Crystal & Space group & Case & Functional & r2SCAN E$_{ads}$(CH$_{4}$, molecular) [eV] \\
\hline
indium chromium sulfide InCr$_{4}$S$_{8}$ & F$\bar{4}$3m & (100) face & r2SCAN & -0.07 \\
scandium iridium arsenide Sc$_{4}$Ir$_{7}$As$_{6}$ & Im$\bar{3}$m & (111) face & r2SCAN & -0.24 \\